When half-Heusler BiPdLa is calculated with r2SCAN+D4, the compression modulus is 78 GPa.
We ran r²SCAN on TaRhO4 (space group I41md) and found that its compression modulus is 249 GPa.